DFT results

DFT (r2SCAN) run on Zr₂Ni₂Ga (P4/mbm) finished: bare conduction-electron plasma energy Ep = 3.70 eV, unscreened plasma energy (minimum over polarisation directions) = 2.60 eV, lowest plasmon frequency = 16.12 eV, fraction of incident sunlight absorbed by an opaque specimen = 42 %, visible transmittance T_vis at a film thickness of 10 nm = 20 %, spectral width of the hyperbolic regime = 0.00 eV
DFT (r2SCAN) run on Zn₂GaAl (C2/m) (remark: without LO-TO splitting) finished: highest-frequency Γ mode without LO–TO splitting = 269 cm⁻¹